DFT results

formula; symmetry; theory; result
La2SeS2; P-3m1; r²SCAN+rVV10; "EFG tensor eigenvalue Vzz for S 0.25 ×10²¹ V/m²; S quadrupolar asymmetry parameter ηQ 0.00; S quadrupolar coupling magnitude 0.415 MHz; frequency of the uppermost S NQR line 0.207 MHz"
UCoB4; Pbam; r2SCAN; "EFG tensor eigenvalue Vzz for Co 3.20 ×10²¹ V/m²; Co quadrupolar asymmetry parameter ηQ 0.40; Co quadrupolar coupling magnitude 32.5 MHz; frequency of the uppermost Co NQR line 6.85 MHz"
CsYGeI6; P312; r²SCAN+rVV10; "EFG tensor eigenvalue Vzz for Cs -3.74 ×10²¹ V/m²; Cs quadrupolar asymmetry parameter ηQ 0.00; Cs quadrupolar coupling magnitude 0.310 MHz; frequency of the uppermost Cs NQR line 0.066 MHz; EFG tensor eigenvalue Vzz for Y -0.067 ×10²¹ V/m²; Y quadrupolar asymmetry parameter ηQ 0.00"
Bi2CuSbSe5; Cmc21; r²SCAN+rVV10; "EFG tensor eigenvalue Vzz for Cu -2.06 ×10²¹ V/m²; Cu quadrupolar asymmetry parameter ηQ 0.45; Cu quadrupolar coupling magnitude 11.0 MHz; frequency of the uppermost Cu NQR line 5.67 MHz; EFG tensor eigenvalue Vzz for Sb -9.86 ×10²¹ V/m²; Sb quadrupolar asymmetry parameter ηQ 0.08"